Calculated properties

Compound	Symmetry	System	Method	Remark	Result
Y₆BeBr₁₀	P1̄	-	r2SCAN+rVV10	-	ρ × λ (worst axis) 102 ×10⁻¹⁶ Ω m²; current spin polarisation P -14 %
Y2AgP2O	C2/m	holes	r2SCAN+SOC	The undoped crystal's own electrons and holes change the coefficient by 10 μV/K or more up to 10¹⁹ per cm³ at 300 K, up to 10²⁰ at 600 K and up to 10²⁰ at 900 K, and the second set's often at heavier doping and lower temperature too. Those values, of which some even have their sign reversed, hang on the gap, and on giving electrons and holes the same relaxation time. r2SCAN usually makes a gap too narrow. HSE06 gives these bands a gap of 0.35 eV	Seebeck coefficient (1e+18 cm⁻³ doping, 600 K) -1 μV/K; Seebeck coefficient (1e+19 cm⁻³ doping, 600 K) 54 μV/K; Seebeck coefficient (1e+20 cm⁻³ doping, 600 K) 177 μV/K; Seebeck coefficient (1e+21 cm⁻³ doping, 600 K) 62 μV/K